Calculated properties

Task: estimate the r2SCAN + spin-orbit coupling result for electrons in the conduction band of La₂SnS₅ in Pbam (remark: The undoped crystal's own electrons and holes change the coefficient by 10 μV/K or more up to 10¹⁹ per cm³ at 600 K and up to 10¹⁹ at 900 K, and the second set's often at heavier doping and lower temperature too. Those values hang on the gap, and on giving electrons and holes the same relaxation time. r2SCAN usually makes a gap too narrow. HSE06 gives these bands a gap of 0.60 eV).
Answer: highest power factor over relaxation time (with a coefficient of at least 100 microvolt per K, 600 K) 4.7 ×10¹⁰ W/(m K² s) and highest power factor over relaxation time (with a coefficient of at least 100 microvolt per K, 900 K) 9.8 ×10¹⁰ W/(m K² s)

Task: estimate the r2SCAN+U+rVV10 result for CoTeO4 in P2/m.
Answer: isochoric specific heat at 298 K 0.440 J/(g K)

Q: What does HSE give for C₁₄H₁₅BrN₂O in P1̄?
A: The computed least direct gap is 4.19 eV and the computed band gap with spin-orbit coupling is 4.15 eV.

Q: What does HSE give for PdNi₂Ga in P4/mmm (using the PdNi₂Al cell parameters)?
A: The density of states within about 0.2 eV of the Fermi level is 0.238 states/eV per atom, the spin polarisation near the Fermi level is 4.66 % and the largest spin moment on one atom is 0.767 μB.